Simulation summary

[HSE] zinc-blende SiGe, silicon-site carbon (C_{Si}), ordered alloy (remark: C_Si(0) can rearrange into a lower defect; shallow levels aren't counted): only stable charge = 0 e
[HSE] wurtzite zinc(II) oxide (P63mc, #186), zinc-site lithium adjacent to interstitial hydrogen (Li_{Zn}–H_{i}) (remark: shallow levels aren't counted): only stable charge = 0 e